MgAs2 [I4122], Si-on-As substitution (SiAs)
functional: HSE06
transition level above valence band (+1/0): 0.53 eV
transition level below conduction band (+1/0): 0.96 eV
transition level above valence band (0/-1): 0.63 eV
transition level below conduction band (0/-1): 0.85 eV

Y4GaCBi [Cmcm]
functional: r2SCAN
plasma frequency: 1.28 eV
rms Fermi velocity: 3.78 ×10⁵ m/s
resistivity times mean free path: 120 ×10⁻¹⁶ Ω m²
lowest plasma frequency: 1.07 eV
highest plasma frequency: 1.59 eV
resistivity times mean free path along best axis: 90.6 ×10⁻¹⁶ Ω m²

BiMg5 [R32]
functional: r2SCAN
calculated band gap with spin-orbit coupling: 0.00 eV

tetragonal CuGaSe2(110) on top of cubic SiC2N4(100), fit 2
functional: r2SCAN+rVV10 with HSE06 band edges
valence offset (film less substrate): 1.59 eV
conduction offset (film less substrate): -2.61 eV

Y2RhIrAl [Imm2]
functional: r2SCAN
resistivity rise at 300 K: 0.35 % per K
resistivity at 77 K: 7.4 μΩ cm
resistivity of 8nm wire along best of three axes at 300 K: 27 μΩ cm
current weighted mean free path at 300 K: 5.4 nm
Drude lifetime at 300 K: 9.7 fs
electronic thermal conductivity by Wiedemann Franz at 300 K: 18 W/(m K)

In0.1875Al0.8125As0.6875P0.3125–InP heterointerface (substrate: InP(001))
functional: HSE06 + spin-orbit coupling
electron barrier from the first layer into the second: -0.310 eV
hole barrier from the first layer into the second: 0.0609 eV
calculated first layer's gap: 1.63 eV
calculated second layer's gap: 1.38 eV

InSe/MoO3 bilayer
functional: r2SCAN+rVV10 with HSE06 band edges
remark: unreliable, as it has next to no gap
electron barrier from the lower sheet into the upper: 1.677 eV

WCa2Na3O6 [C2/m]
functional: HSE06
calculated least direct gap: 1.88 eV

CdLi6I8 [Fm-3m]
functional: r2SCAN+rVV10
distance to the next valence band: 0.00 eV

PaCe2O6 [P-3m1]
functional: r2SCAN
electrons per atom (filled shells, Ce 5d): 1.3
band centre from the Fermi level (filled shells, Ce 5d): -4.90 eV
electrons per atom (filled shells, Ce 4f): 1.0
band centre from the Fermi level (filled shells, Ce 4f): -1.80 eV
electrons per atom (filled shells, Pa 6d): 1.5
band centre from the Fermi level (filled shells, Pa 6d): -5.79 eV

MnSnVF6 [P-31c]
functional: r2SCAN+U
mean Bader basin volume (Mn): 10.1 Å³
mean Bader basin volume (Sn): 20.2 Å³
mean Bader basin volume (V): 10.5 Å³
mean Bader basin volume (F): 15.5 Å³

ZnSb2O4 [P42/mbc], Sb on Zn's site
functional: HSE06
remark: further charges may be stable
transition level above valence band (+3/+1): 2.02 eV
transition level below conduction band (+3/+1): 1.61 eV
transition level above valence band (+1/-1): 3.28 eV
transition level below conduction band (+1/-1): 0.35 eV

Ca3Si5 [P-62m]
functional: r2SCAN+D3(BJ)
volume: 22.0 Å³/atom

YMn4Si2 [P42/mnm]
functional: r2SCAN + spin-orbit coupling
magnetic anisotropy constant: -0.62 MJ/m³
magnetic anisotropy energy: -0.11 meV per magnetic atom

Sr2CdO3 [P-3m1]
functional: HSE06
calculated band gap: 3.62 eV

GaInAs2O8 [C2]
functional: mTASK
electron effective mass: 0.55 m_e

Fe5W [P-62m], same cell size and shape as WNi5
functional: EAM (force field)
lowest optical phonon at the zone centre (negative if imaginary): 81.40 cm⁻¹

CuAu(101) on WC-ended W2C(110) (ζ-Fe2N structure)
functional: r2SCAN+rVV10
work of separation: 3.18 J/m²
work of adhesion (at most twice the metal's surface energy): 2.81 J/m²
contact angle: 0 degrees
spacing: 1.60 Å

Al9Cu2Ba3 [Immm]
functional: r2SCAN
interband ε2 (0.5 eV): 59
interband ε2 (0.75 eV): 49
interband ε2 (1 eV): 33
interband ε2 (1.25 eV): 27
interband ε2 (1.5 eV): 26
interband ε2 (2 eV): 27

GeTiO3 [R-3]
functional: vdW-DF-cx
volume: 13.9 Å³/atom

Ga2Co5V [I4/mmm]
functional: r2SCAN
magnetisation: 0.91 T
spin polarisation at Fermi level: -24 %

In3Ca4Ge4 [C2/m]
functional: r2SCAN
elastic constant (C44): 37.0 GPa
elastic constant (C55): 30.0 GPa
elastic constant (C66): 25.5 GPa
elastic constant (C15): -3.5 GPa
elastic constant (C25): 3.9 GPa
elastic constant (C35): 1.7 GPa

lithium monophosphide [P21/c]
functional: G0W0 from r2SCAN
electrons' onset of fast impact ionisation by G0W0: 4.74 eV
calculated band gap by G0W0, as the ionisation rates use it: 1.71 eV
holes' onset of fast impact ionisation by G0W0: 4.3 eV
lifetime of electrons 15 eV above the conduction bottom by G0W0: 0.44 fs

Al3NiPtRh [P3m1]
functional: MACE-MPA-0 (machine-learned potential)
formation energy: -0.89 eV/atom

potassium yttrium polyphosphate [P21]
functional: r2SCAN
electron Frohlich coupling: 2.90
electron polaron binding: 180 meV
electron polaron mass: 1.0 m_e
hole Frohlich coupling: 8.65
mean longitudinal polar phonon: 59 meV

BaCuPd2F8 [P-1]
functional: r2SCAN+U
volume: 14.9 Å³/atom

HfLa2Se5(100) slab [Pnma], terminated by Se over Se and 2 La, from the bulk band edges
functional: r2SCAN
surface ionization energy: 4.47 eV

Sr2La2Cr3MoO12 [C2/m], (11-3) surface, ending in 4 O over O
functional: r2SCAN+U
surface energy: 1.44 J/m2

PbCa [P4/mmm]
functional: r2SCAN
remark: metallic, and in good metals electrons carry most of the heat
bulk over shear modulus: 1.76
longitudinal sound speed: 3.14 km/s
transverse sound speed: 1.79 km/s
mean sound speed: 1.99 km/s
Debye temperature: 191 K
minimum lattice thermal conductivity: 0.39 W/(m K)

C13H9FN2O4 [P21]
functional: r2SCAN+rVV10
electron effective mass: 7.80 m_e

monoclinic As2Se3(010) with a WC-type MoP(10-11) overlayer
functional: r2SCAN+rVV10 with HSE06 band edges
remark: this method failed a lab check: a barrier's change between two metals on one substrate
electron barrier: 1.26 eV
hole barrier: 0.70 eV

URbSeS [R3m]
functional: r2SCAN+rVV10
band centre from the Fermi level (filled shells, Se 4p): -3.54 eV
electrons per atom (filled shells, S 3p): 4.7
band centre from the Fermi level (filled shells, S 3p): -4.08 eV